Simulation summary

- K4BiNp3S8 (R-3m): r²SCAN+rVV10 magnetic moment 0.75 μB per atom
- MgAs2Se4 (C2/m, no. 12): r²SCAN shifted to the HSE06 gap static refractive index n(0) 3.93, ε_inf 15.4, 589 nm refractive index 5.19, long-wavelength birefringence 0.484, birefringence (λ = 589 nm) 1.656, direct absorption onset at α = 1 μm⁻¹ 1.51 eV